Compound	Space group	Functional	Result
AuRhSnTi	F-43m, No. 216	LAK	unit cell volume 283.0 Å³; number of formula units Z 4
Rb2KBiF6	Fm-3m	WC	conventional cell volume 858.4 Å³; number of formula units Z 4; volume per atom 21.46 Å³
SiTaV	P4/nmm, No. 129	hybrid DFT (HSE06)	unit cell volume (Z = 2) 92.11 Å³
yttrium nickelate	Pnma, No. 62	SevenNet-0 (machine-learned potential)	conventional cell volume (20 atoms) 221.2 Å³; volume per atom 11.06 Å³
BrCl5CsIn2Y	P1, No. 1	hybrid DFT (HSE06)	cell volume V (Z = 1) 384.9 Å³; volume per atom 38.49 Å³
AgPdY2	P4/mmm, No. 123	BLYP+U	unit cell volume 95.95 Å³; number of atoms in the cell 4
CsH3Se10Si4	R3, No. 146	r2SCAN+rVV10	volume of the conventional unit cell (hexagonal axes, 54 atoms) 1631 Å³; volume per atom 30.21 Å³
Chevrel-phase Mo6Se8Tl	-	DFT (r2SCAN)	unit cell volume (hexagonal axes, 45 atoms) 1003 Å³